Computed values

r2SCAN+rVV10 gives Zr2La2O5Te2 (I4/mmm, No. 139) an EFG tensor eigenvalue Vzz for La of 9.07 ×10²¹ V/m², an asymmetry parameter of the electric field gradient at La of 0.00, an absolute value of the nuclear quadrupole coupling constant of lanthanum of 45.2 MHz, a highest La NQR frequency of 9.68 MHz, an EFG tensor eigenvalue Vzz for Zr of 4.79 ×10²¹ V/m² and an asymmetry parameter of the electric field gradient at Zr of 0.00. r²SCAN gives GaRh2Mg8 (C2/m, No. 12) an EFG tensor eigenvalue Vzz for Rh of 1.67 ×10²¹ V/m², an asymmetry parameter of the electric field gradient at Rh of 0.20, an EFG tensor eigenvalue Vzz for Ga of 6.70 ×10²¹ V/m², an asymmetry parameter of the electric field gradient at Ga of 0.64, an absolute value of the nuclear quadrupole coupling constant of gallium of 27.7 MHz and a highest Ga NQR frequency of 14.8 MHz. r²SCAN gives Zn3Y3Ge2 (Cmcm, No. 63) an EFG tensor eigenvalue Vzz for Ge of 4.89 ×10²¹ V/m², an asymmetry parameter of the electric field gradient at Ge of 0.21, an absolute value of the nuclear quadrupole coupling constant of germanium of 23.2 MHz and a highest Ge NQR frequency of 3.85 MHz. r²SCAN predicts that NbCaLi2F8 (I-4, No. 82) has an EFG tensor eigenvalue Vzz for Ca of -1.58 ×10²¹ V/m², an asymmetry parameter of the electric field gradient at Ca of 0.00, an absolute value of the nuclear quadrupole coupling constant of calcium of 1.56 MHz, a highest Ca NQR frequency of 0.335 MHz, an EFG tensor eigenvalue Vzz for Nb of 13.6 ×10²¹ V/m² and an asymmetry parameter of the electric field gradient at Nb of 0.00. r²SCAN predicts that BiIn2Mg4 (I-42d, No. 122) has an EFG tensor eigenvalue Vzz for Mg of 0.43 ×10²¹ V/m², an asymmetry parameter of the electric field gradient at Mg of 0.14, an absolute value of the nuclear quadrupole coupling constant of magnesium of 2.07 MHz, a highest Mg NQR frequency of 0.620 MHz, an EFG tensor eigenvalue Vzz for In of -4.94 ×10²¹ V/m² and an asymmetry parameter of the electric field gradient at In of 0.52. r²SCAN gives HgCuKF6 (P312, No. 149) an EFG tensor eigenvalue Vzz for K of -0.63 ×10²¹ V/m², an asymmetry parameter of the electric field gradient at K of 0.00, an absolute value of the nuclear quadrupole coupling constant of potassium of 0.914 MHz, a highest K NQR frequency of 0.457 MHz, an EFG tensor eigenvalue Vzz for Cu of -0.27 ×10²¹ V/m² and an asymmetry parameter of the electric field gradient at Cu of 0.00. r²SCAN gives PdNi3TiZr2As4 (Pm, No. 6) an EFG tensor eigenvalue Vzz for Ti of -2.18 ×10²¹ V/m², an asymmetry parameter of the electric field gradient at Ti of 0.75, an absolute value of the nuclear quadrupole coupling constant of titanium of 13.0 MHz and a highest Ti NQR frequency of 2.63 MHz. r²SCAN gives Ba2HfTiO6 (P4mm) an EFG tensor eigenvalue Vzz for Ba of 1.37 ×10²¹ V/m², an asymmetry parameter of the electric field gradient at Ba of 0.38, an absolute value of the nuclear quadrupole coupling constant of barium of 7.80 MHz, a highest Ba NQR frequency of 3.99 MHz, an EFG tensor eigenvalue Vzz for Hf of -1.75 ×10²¹ V/m² and an asymmetry parameter of the electric field gradient at Hf of 0.00.